DFT results

compound  symmetry  theory  result
orthorhombic TiGeO4  Pmn21  MACE-MPA-0+D3(BJ) (machine-learned potential)  volume of the unit cell (12 atoms) 120.3 Å³
NaNbO2  R3m  PET-OMat-S (machine-learned potential)  cell volume (hexagonal axes, 12 atoms) 136.7 Å³
monoclinic lead antimonate  C2/m  SevenNet-0 (machine-learned potential)  cell volume V (22 atoms) 419.7 Å³
tetragonal CaLa2YIr  P4/mmm  DFT (r2SCAN)  unit-cell volume 181.0 Å³; number of formula units Z 1; volume per atom 36.20 Å³